First-principles data

r²SCAN run on Ti3MoGa2 (P4/mmm) finished: net magnetic moment = 0.00 μB per formula unit
r²SCAN+U run on Co2(AsO4)(OH) (Pnnm) finished: total magnetic moment = 0.00 μB/formula unit
r²SCAN+U run on CoTeO4 (P21/c) finished: total magnetic moment per formula unit = 0.00 μB
r²SCAN+D4 run on TiAsI3Cl4 (P63mc) finished: net magnetic moment = 0.00 μB/formula unit
r²SCAN+rVV10 run on C12H14FeN4O6 (P-1) finished: net magnetic moment per f.u. = 0.00 μ_B
r²SCAN run on Y2Co15Cu2 (R-3m) finished: net magnetic moment per f.u. = 25.36 μ_B
HSE06+D3 run on BaSn3S4 (Pm) finished: magnetic moment per formula unit = 0.00 μB
r²SCAN run on UCoSbH2 (P63/mmc) finished: magnetic moment = 0.00 μB per formula unit
r²SCAN run on NaLaZn2Ge2 (P-3m1) finished: magnetic moment per formula unit = 0.00 μB
PBE+U run on Ba2FeGaO5 (Ima2) finished: total magnetic moment per formula unit = 0.00 μB
r²SCAN+rVV10 run on AsSe2 (P21) finished: total spin moment = 0.00 μB/formula unit
r²SCAN+rVV10 run on ZrSnS3 (Pnma) finished: total magnetic moment = 0.00 μB per formula unit
r²SCAN run on TaRhCo4 (F-43m) finished: magnetic moment per formula unit = 7.22 μB
optPBE-vdW run on Au2CoSn (F-43m) (remark: another spin order may be lower) finished: total magnetic moment per formula unit = 1.30 μB
r²SCANh run on HfV2O6 (Pbcn) (remark: the magnetic order is undecided) finished: total spin moment = 2.00 μB per formula unit
r²SCAN run on YPt2In (Fm-3m) finished: magnetic moment = 0.00 μB/formula unit
r²SCAN run on CaAgGe (P-62m) finished: total spin moment = 0.00 μB/formula unit
WC run on Mn3ZnGe2 (P6/mmm) (remark: another spin order may be lower) finished: magnetic moment per formula unit = 4.50 μB
r²SCAN run on Y3ScP4 (Pm-3m) finished: total spin moment per formula unit = 0.00 μB
r²SCAN run on AlP (P42/mnm) finished: net magnetic moment per f.u. = 0.00 μ_B
r²SCAN run on Cs3Bi2V3O12 (P63) finished: total magnetic moment per formula unit = 0.00 μB
rev-vdW-DF2 run on MgSbI2 (P-3m1) finished: total magnetic moment = 0.00 μB/formula unit
r²SCAN+rVV10 run on Ba3AlBi3 (Cmce) finished: net magnetic moment = 0.00 μB/formula unit
r²SCAN run on CsCrSbO6 (Pmma) finished: magnetic moment = 0.00 μB/formula unit
r²SCAN+rVV10 run on CsNaLiSb (P-3m1) finished: magnetic moment = 0.00 μB per formula unit
r²SCAN+U run on Lu3CuO6 (P-1) finished: magnetic moment per formula unit = 0.00 μB
r²SCAN+rVV10 run on FeBi2 (Pnnm) finished: total spin moment = 2.17 μB per formula unit
r²SCAN+U+rVV10 run on KCdVBr6 (C2/c) finished: magnetic moment per formula unit = 0.00 μB
r²SCAN run on SrRu2O8 (R-3) finished: magnetic moment = 2.00 μB/formula unit
r²SCAN0 run on LiFeSn2O6 (R3) (remark: not the ground state) finished: total spin moment = 5.0 μB/formula unit
r²SCAN run on SrCaCdF6 (P-3m1) finished: magnetic moment = 0.00 μB/formula unit
r²SCAN run on CaHg3Sn (I4mm) finished: magnetic moment = 0.00 μB per formula unit